Q: What does r2SCAN give for CaMgB14 [Imma]?
A: The principal EFG component V_zz at the Ca site is 4.00 ×10²¹ V/m², the Ca quadrupolar asymmetry parameter η_Q is 0.66, the magnitude of C_Q(Ca) is 3.95 MHz, the highest Ca NQR frequency is 0.807 MHz, the principal EFG component V_zz at the Mg site is -3.45 ×10²¹ V/m² and the Mg quadrupolar asymmetry parameter η_Q is 0.92.

Q: What does rev-vdW-DF2 give for Bi substituting for Ti (next to 2 C and 4 N) in TiHfCN [Pmm2, no. 25] (1 of 8 replaced)?
A: The density of states N(E) averaged over approximately E_F ± 0.4 eV is 0.254 states/eV per atom.

Q: What does r²SCAN+rVV10 give for LiMg3Pd2AgSn3 [P3m1, no. 156]?
A: The mass density is 6.43 g/cm3, the energy above the lowest-energy combination of other phases is -13 meV atom⁻¹, the atomization energy per atom is 3.41 eV/atom and the D(E_F) is 0.32 per eV per atom.

Q: What does r²SCAN+rVV10 give for La4GeSbSe2 [P2/m, no. 10]?
A: The L* value is 62, the a* value is -1, the CIE b* is -3 and the C* value in CIELAB color space is 3.

Q: What does r²SCAN+U give for K2NpHfO6 [Fm-3m, no. 225]?
A: The 5d orbital population per Hf atom (occupied states) is 1.7, the centre of gravity of the occupied Hf 5d states with respect to the top of the valence band is -2.78 eV, the 2p orbital population per O atom (occupied states) is 4.8 and the centre of gravity of the occupied O 2p states with respect to the top of the valence band is -1.81 eV.

Q: What does r²SCAN+rVV10 give for a TaAs(103) (I4_1md)/CdF2(111) (Fm-3m) junction?
A: The d_min (film–substrate) is 2.04 angstrom and the interface dipole Δ is 0.134 eV.

Q: What does r²SCAN+rVV10 with HSE06 band edges give for Te on the Cd site in ordered Mg0.5Cd0.5Te [I-42d, no. 122] (growth conditions giving the lowest defect formation energy) (remark: further charges may be stable)?
A: The formation energy with the Fermi level at midgap is 1.63 eV.

Task: estimate the r²SCAN+rVV10 result for RbTl5Cl6 [C2/m, no. 12].
Answer: K/μ 3.38, compressional wave velocity 2.43 km/s, transverse wave speed c_T 1.12 km/s, Debye sound velocity v_D 1.26 km/s, θ_Debye 118 K and minimum lattice thermal conductivity κ_min 0.25 W m-1 K-1

Task: estimate the r2SCAN result for Ti6BBi2 [P-62m, no. 189].
Answer: DOS at the Fermi level (SOC included) 0.31 per eV per atom

Task: estimate the HSE06 result for Pt2AuZn3 [P4/mmm].
Answer: min. optical phonon freq. at Γ (imag. as negative) 46.81 cm-1

Task: estimate the r²SCAN+rVV10 result for LaMnSb2 [P4/nmm, no. 129].
Answer: Mn spin moment magnitude (with SOC) 4.15 μ_B

Q: What does r²SCAN+rVV10 give for InIrCl6 [C2, no. 5]?
A: The exfoliation energy is 12.6 meV Å⁻², the exfoliation energy per atom is 53 meV atom⁻¹ and the ionisation energy of the monolayer is 6.86 eV.

Q: What does r2SCAN give for beta-Na2S2 [P63/mmc] (at 300 K)?
A: The frequency ω at which the normalized cumulative κ_L of 100 nm grains reaches 50% is 81 cm-1 and the frequency ω at which the normalized cumulative κ_L of 100 nm grains reaches 90% is 151 cm-1.

Task: estimate the r2SCAN result for SnGeSi4N8 [Pm, no. 6] (uniaxial strain ∥ [100]: +1%).
Answer: electron effective mass m* 0.44 m0

Task: estimate the r2SCAN result for Sr2CdPuO6 [P21/c].
Answer: distance to the convex hull 10 meV atom⁻¹, atomization energy per atom 5.19 eV/atom, mass density 7.07 g/cm3 and formation enthalpy with spin-orbit coupling -2.754 eV/atom

Task: estimate the r²SCAN+U result for Ba6La2Fe4O15 [Cc].
Answer: distance to the convex hull 0.0 meV atom⁻¹ and mass density 5.94 g/cm3

Task: estimate the HSE06 with spin–orbit coupling result for valence-band holes in CsS3 [P-1, no. 2].
Answer: thermoelectric power (TEP) at 300 K with doping of 1e+18 per cubic centimetre 630 uV/K, thermoelectric power (TEP) at 300 K with doping of 1e+19 per cubic centimetre 432 uV/K and thermoelectric power (TEP) at 300 K with doping of 1e+20 per cubic centimetre 234 uV/K

Q: What does r2SCAN give for AuZnGa [F-43m, no. 216]?
A: The reflection dip wavelength λ_dip is 440 nm and the R_min at the reflectivity dip is 49 %.

Q: What does r2SCAN give for Ni3Pd2Pt3 [C2/m]?
A: The volume is 13.8 Å³ per atom.

Task: estimate the PBEsol result for BaCuZnGa [R3m, no. 160].
Answer: min. optical phonon freq. at Γ (imag. as negative) 62.58 cm-1

Task: estimate the r2SCAN result for the 121Sb Mössbauer parameters of Au2Sb [C2/m, no. 12].
Answer: Sb Mössbauer shift δ (w.r.t. InSb) -2.29 mm/s, electric quadrupole interaction parameter eQV_zz for antimony 1.93 mm/s, principal EFG component V_zz at the Sb site -4.40 ×10²¹ V/m² and Sb quadrupolar asymmetry parameter η_Q 0.13

Task: estimate the r2SCAN result for Rb2KAcF8 [I-4m2].
Answer: F spin moment magnitude (with SOC) 0.26 μ_B and net spin moment μ_S from a spin-orbit calculation 2.00 μB per formula unit

Q: What does r2SCAN give for CoPd2Pt5 [I4/mmm, no. 139]?
A: The DOS at the Fermi level (SOC included) is 1.08 per eV per atom.

Q: What does r²SCAN+U give for K5UO5 [C2/m, no. 12]?
A: The calculated band-gap energy is 1.37 eV.